Calculated properties

| formula | space group | functional | result |
|---|---|---|---|
| Ru2Rh | Immm | SevenNet-l3i5 (machine-learned potential) | unit cell volume (6 atoms) 84.06 Å³ |
| CuP2O6 | C2/c | r2SCAN meta-GGA | unit cell volume 861.1 Å³; number of formula units Z 8; volume per atom 11.96 Å³ |
| NiAs-type NiTe | P6_3/mmc | DFT-LDA | cell volume 70.13 Å³; number of formula units Z 2; volume per atom 17.53 Å³ |
| HfTaSi | Amm2 | CHGNet 0.3.0 (machine-learned potential) | volume of the conventional unit cell 209.9 Å³; number of formula units Z 4; volume per atom 17.49 Å³ |
| DyCoIn5 | P4/mmm | r2SCAN meta-GGA | unit cell volume 153.1 Å³; number of formula units Z 1 |
| BeZnSi2As4 | I-4 | r2SCANh | cell volume V (16 atoms) 321.4 Å³ |
| Fr2SnH6 | P-3m1 | PET-MAD-S 1.6+D3(BJ) (machine-learned potential) | cell volume 185.8 Å³; number of formula units Z 1 |
| La2YTi3O9 | P-3m1 | GGA-PBE | cell volume V (Z = 1) 182.5 Å³; volume per atom 12.17 Å³ |
| ZrMnNi6 | P4/mmm | GGA-PBEsol | volume of the unit cell 93.77 Å³; number of formula units Z 1 |
| Ba2SiS4 | Ama2 | r2SCAN meta-GGA | cell volume 799.7 Å³; number of atoms in the cell 28 |
| BeZn3Se4 | R3m | r2SCAN meta-GGA | unit cell volume (hexagonal axes) 512.7 Å³; number of formula units Z 3; volume per atom 21.36 Å³ |
| MgBe2P2 | P-3m1 | r2SCAN meta-GGA | conventional cell volume 71.35 Å³; number of atoms in the cell 5; volume per atom 14.27 Å³ |